Simulation summary

compound	symmetry	functional	remark	net moment per formula unit [μB]
VFeSb	P6<sub>3</sub>/mmc, No. 194	PBEsol+SOC	doubtful; other calculations of this phase find no net moment	0.54
NaNi<sub>2</sub>Ge<sub>2</sub>	I4/mmm, No. 139	DFT (r2SCAN)	-	0.00
GdYSi<sub>4</sub>	I-4m2, No. 119	r2SCAN+rVV10	another spin order may be lower	6.93
Ag<sub>2</sub>InGaTe<sub>4</sub>	I-4, No. 82	DFT (r2SCAN)	-	0.00
Mg<sub>2</sub>Ga<sub>2</sub>O<sub>5</sub>	Ima2, No. 46	r2SCAN+rVV10	-	0.00
Ru<sub>3</sub>BiSb<sub>5</sub>	Pc, No. 7	r2SCAN+rVV10	-	0.00
LaTiMnB<sub>2</sub>	F222, No. 22	BLYP	another spin order may be lower	1.37
Cu<sub>6</sub>SeS<sub>2</sub>	P4<sub>1</sub>2<sub>1</sub>2, No. 92	DFT (r2SCAN)	-	0.00
tetragonal BiAlLa14	P4/mmm	DFT (r2SCAN)	-	0.00
NaMoIn<sub>2</sub>F<sub>6</sub>	Fm-3m, No. 225	r2SCAN+rVV10	another spin order may be lower	3.0
NiHf(BO<sub>3</sub>)<sub>2</sub>	R-3, No. 148	r2SCAN+U	-	0.00
V<sub>3</sub>Pt<sub>4</sub>	I4/mmm, No. 139	DFT (r2SCAN)	-	0.00
SrPdIO6	C2	DFT (r2SCAN)	-	0.00
HgSe	C2/c, No. 15	optB86b-vdW	-	0.00
La<sub>2</sub>Pt<sub>2</sub>Sn	P4/mbm, No. 127	DFT-PBE	-	0.00
Li2PtH	R-3m	DFT (r2SCAN)	-	0.00
Tl<sub>4</sub>InBrCl<sub>4</sub>	R-3m, No. 166	r2SCAN+rVV10	-	0.00
B2 CoFe	Pm-3m	r2SCAN+rVV10	doubtful: the cells may differ in a second way, such as a distortion that only some of them made, so their differences needn't come from the stated change	4.82
Y<sub>3</sub>CoZn<sub>2</sub>	P4/mmm, No. 123	hybrid DFT (HSE06)	-	0.49
LaFeSn<sub>2</sub>	Cmcm, No. 63	MS-PBEl	another spin order may be lower	2.46
CaAu<sub>3</sub>P<sub>2</sub>	P6<sub>3</sub>/mmc, No. 194	r2SCAN+rVV10	-	0.00
FeCu5Pt2	I4/mmm	BEEF-vdW	not the ground state	3.63
RuBC	P-6m2	DFT-PBEsol	not the ground state	0.63
Cd<sub>5</sub>OS<sub>4</sub>	Cmc2<sub>1</sub>, No. 36	HSE06+D3	-	0.00